Computed values

* trigonal RuIr<sub>2</sub> (space group P-3m1, #164): r2SCAN meta-GGA shear modulus 242 GPa, Young's modulus 595 GPa
* CaLaIn2 (space group Fm-3m): r2SCAN meta-GGA shear modulus 22.5 GPa, Young's modulus 58.0 GPa, Poisson ratio 0.29, density 5.70 g/cm³, hydrostatic bulk modulus 45.2 GPa, universal anisotropy index 3.0